DFT results

formula	symmetry	functional	K0 [GPa]
La5Ru3Zn2	I213, #199	r2SCAN	73
Li2MgSnSe4	I-4, #82	MACE-MPA-0 (machine-learned potential)	27
KSnTe2	I4/mcm, #140	r²SCAN+rVV10	22
HfZr3Se6Te2	P3m1, #156	rVV10	33
Zr4TiN5	I4/m	r2SCAN	263
yttrium oxyselenide	P-3m1, #164	r²SCAN+rVV10	121
BaSr2Zn	I4/mmm, #139	r2SCAN	15
CdHgSTe	Pmm2	PBEsol	49
LaAuAl4	Cmcm	r2SCAN	86
C28H28CuN2O8	P-1	r²SCAN+rVV10	10
BOYS	R-3, #148	r2SCAN	60
YPd3P	I4mm, #107	HSE06	136
Sr3TiMoO7	Imm2, #44	r²SCAN+U	152
Mg2AgAl3	P63/mmc, #194	r2SCAN	75
Sn(AsO4)F	Pnma, #62	r2SCAN	54
Mo6GaAl	Pm-3	r2SCAN	240
KUSe3	Pnma, #62	r²SCAN+rVV10	26
K2P2S6	Immm, #71	r²SCAN+rVV10	17
M-yttrium niobate	-	r2SCAN	152
LaYMn2Ru2P4	C222, #21	HSE06	138
V3Ni4As4	Pm, #6	r2SCAN	138
WMo5Al2	P-4m2, #115	r2SCAN	241
In4PSb3	Amm2, #38	PET-OMAD-S (machine-learned potential)	47
RhPdZnSn	I-4m2	r2SCAN	166
Y8CuAl2	C2/m, #12	r2SCAN	48
Zn2Fe7O12	I41/amd, #141	r²SCAN+U	182
Ho(SeO3)F	P21/c, #14	r2SCAN	74
rubidium carbonate	P21/c, #14	r2SCAN	23
MoPd2	I4/mmm	r2SCAN	217
NdYbSe3	Cmcm, #63	r²SCAN+rVV10	66
SnGe	F-43m	PBEsol	53
TiTaSbO6	P-1, #2	r2SCAN	120